Computed values

r2SCAN gives RbCrSe2 (space group R-3m) a m_e* of 0.42 mₑ.
r2SCAN predicts that Mn3Fe (space group Immm) has a free-carrier plasma energy without interband screening of 2.99 eV, an unscreened plasma energy (minimum over polarisation directions) of 2.54 eV, a lowest plasmon energy of 13.67 eV, a localised surface plasmon Q factor (−ε_1/ε_2) for 633 nm light of 0.03, a fraction of incident sunlight absorbed by an opaque specimen of 39 % and a visible transmittance T_vis at a film thickness of 10 nm of 15 %.
r2SCAN predicts that SrMgAl3 (space group I-4m2) has a formation enthalpy of -0.23 eV per atom.
MACE-MPA-0 (machine-learned potential) gives SrAg2SeTe (space group P3m1) a mean atomic volume of 27.6 Å3/atom.
r2SCAN predicts that ferroelectric LiTaO3 (space group R3c) has a calculated energy gap of 4.31 eV. Experimentally, it has a band gap of 4.7 eV.
HSE06 gives C25H30Cl2FeN6O8 (space group P1) a calculated min. direct gap of 3.75 eV and a calculated SOC-corrected band gap of 3.66 eV.
PBEsol gives Ca5B3O9F (space group Cm) (-0.75% uniaxial strain along [010]) a lowest optical-branch frequency at the BZ center (negative for an imaginary mode) of 35.29 cm-1, a relative permittivity ε_r (electronic contribution, averaged over directions) of 2.991 and a zero-frequency electronic refractive index (directional average) of 1.729.
BEEF-vdW predicts that Ga (space group R-3m) has a calculated energy gap of 0.00 eV. As measured, Ga (Cmce) has a band gap of 0 eV (a metal, no gap).
r2SCAN gives InHfS2 (space group R-3m) an orbital-resolved DOS at E_F for In 5s (eV⁻¹ per In atom) of 0.12, an orbital-resolved DOS at E_F for In 5p (eV⁻¹ per In atom) of 0.44, an orbital-resolved DOS at E_F for Hf 5d (eV⁻¹ per Hf atom) of 0.76 and an orbital-resolved DOS at E_F for S 3p (eV⁻¹ per S atom) of 0.094.
r2SCAN+SOC predicts that n-type carriers in ordered Ga0.5Al0.5P (space group P-4m2) has a peak thermoelectric power factor per relaxation time at 600 K for a thermopower magnitude of 100 μV/K or more of 42 ×10¹⁰ W/(m K² s).
PBEsol predicts that the point defect Mo_{V} in VW2GeSi5 (space group I4mm) (1 in 4) has a substitutional energy of -0.09 eV.
r2SCAN gives HfRh2Zn (space group P4/mmm) a bulk modulus K of 199 GPa.